Simulation summary

Crystal  Space group  Method  Result
BaVS3  P6_3/mmc  DFT-r2SCAN  total spin moment per formula unit 0.89 μB
Cs2MgSnBr6  Fm-3m  DFT-r2SCAN  total magnetic moment per formula unit 0.00 μB